Calculated properties

We ran r2SCAN+rVV10 on Mn2TaS6 in C2/m and found that its net magnetic moment is 0.00 μB per atom. We ran AM05 on CoHgF2 in R-3m (parallel spin alignment) and found that its net magnetic moment is 0.69 μB per atom. We ran revTPSS on columbite-type NiNb2O6 (remark: in its own antiferromagnetic order) and found that its net magnetic moment is 0.00 μB per atom. When NH4MnAs3S6 in R3 is calculated with DFT (r2SCAN), the net magnetic moment is 0.00 μB per atom. We ran DFT (r2SCAN) on Pb2Cu2CoO2S2 in I4/mmm (remark: doubtful: the cells may be in different spin or electronic states, so their differences needn't come from the stated change) and found that its net magnetic moment is 0.20 μB per atom. We ran DFT (LDA) on MnTe2 in R-3m and found that its net magnetic moment is 1.00 μB per atom. We ran PBEsol+U+SOC on the (010) surface of brannerite UTi2O6 (5.6 Å thick) and found that its net magnetic moment is 0.17 μB per atom. When CdSnAs2 in Pna2_1 is calculated with r2SCAN+rVV10, the net magnetic moment is 0.00 μB per atom. We ran HSEsol on CsRbIrCl4Br2 in I-4m2 and found that its net magnetic moment is 0.11 μB per atom. When La3Ni2B2N3 in I4/mmm is calculated with DFT (r2SCAN), the net magnetic moment is 0.00 μB per atom. We ran r2SCAN+U on EuMnO3 in Pnma and found that its net magnetic moment is 2.00 μB per atom. When Li2NiO2 in Immm is calculated with r2SCAN+U, the net magnetic moment is 0.00 μB per atom. We ran DFT (PBEsol) on TaCrFe2Ir12 in Pmm2 (remark: not the ground state) and found that its net magnetic moment is 0.44 μB per atom. We ran DFT (r2SCAN) on SrCu3O3 in C2/m and found that its net magnetic moment is 0.00 μB per atom. When Eu3Fe5O12 garnet is calculated with hybrid DFT (HSE06), the net magnetic moment is 0.65 μB per atom. In the lab, Eu3Fe5O12 (Ia-3d) shows a saturation moment per atom of 0.139 μB (garnet). We ran hybrid DFT (HSE06) on Cu2Sb-type MnAlGe and found that its net magnetic moment is 1.19 μB per atom. As measured, MnAlGe (P4/nmm) has a saturation moment per atom of 0.567 μB (Cu2Sb type). We ran r2SCAN+U on LiBa4IrW2O12 in P4/mmm and found that its net magnetic moment is 0.00 μB per atom. We ran DFT (r2SCAN) on Fe15Pd44P in P4/m and found that its net magnetic moment is 1.10 μB per atom. When TaMnSe5 in P2_1/m (↑↓↑↓ spin stacking of (010) planes) is calculated with DFT (LDA), the net magnetic moment is 0.00 μB per atom. When NaLaCu2F8 in I422 is calculated with r2SCAN+U, the net magnetic moment is 0.00 μB per atom. We ran DFT (r2SCAN) on CrRh2Zn in Fm-3m and found that its net magnetic moment is 0.00 μB per atom. When the (110) surface of Fe4Pt3Ni in P4/mmm (3.8 Å thick) is calculated with DFT (LDA), the net magnetic moment is 1.77 μB per atom. When NaNiIO6 in P312 is calculated with r2SCAN+U, the net magnetic moment is 0.00 μB per atom. We ran r2SCAN+rVV10 on BaSr2Zn2Si2 in R-3m and found that its net magnetic moment is 0.04 μB per atom. When Y4CuO7 in C2/m is calculated with DFT (r2SCAN), the net magnetic moment is 0.00 μB per atom. We ran DFT (PBEsol) on Cr2PdTe6 in P-31m (pressurized to 2 GPa) and found that its net magnetic moment is 0.56 μB per atom. We ran DFT (r2SCAN) on Sc4ZrCu5 in P4/mmm and found that its net magnetic moment is 0.00 μB per atom. When UNi2Al3 in P6/mmm is calculated with DFT (r2SCAN), the net magnetic moment is 0.00 μB per atom. We ran DFT (r2SCAN) on Na3AlCr2Se6 in C2/m and found that its net magnetic moment is 0.50 μB per atom. We ran DFT (r2SCAN) on TaNb14V in P4/mmm and found that its net magnetic moment is 0.00 μB per atom. We ran DFT (r2SCAN) on Sc3Mn3Ge2Si in P-62m and found that its net magnetic moment is 0.00 μB per atom. We ran DFT (r2SCAN) on Ti3Pd4In in Pmma and found that its net magnetic moment is 0.33 μB per atom.